HfZr₂FeRh₂Al₃ (Amm2, #38) by r2SCAN → avg. Bader vol. (Hf) 14.1 Å³, avg. Bader vol. (Zr) 14.1 Å³, avg. Bader vol. (Fe) 24.4 Å³, avg. Bader vol. (Rh) 25.7 Å³, avg. Bader vol. (Al) 10.8 Å³
Ti₃PdIn₄ (P4/mmm, #123) by r2SCAN → avg. Bader vol. (Ti) 14.1 Å³, avg. Bader vol. (Pd) 18.1 Å³, avg. Bader vol. (In) 22.5 Å³